formula, symmetry, functional, mean interband ε2 from 800 to 2500 nm
hexagonal BaMg3Rh2, P6/mmm, r²SCAN, 31